{"formula": "Ca2Au17", "sg": "R-3m", "xc": "r2SCAN meta-GGA", "reflectance at 450 nm [%]": 45, "reflectance at 550 nm [%]": 56, "reflectance at 633 nm [%]": 76, "reflectance at 650 nm [%]": 77}
{"formula": "Ni₂CuAl", "sg": "#123", "xc": "r2SCAN meta-GGA", "reflectance at 450 nm [%]": 54, "reflectance at 550 nm [%]": 59, "reflectance at 633 nm [%]": 63, "reflectance at 650 nm [%]": 64}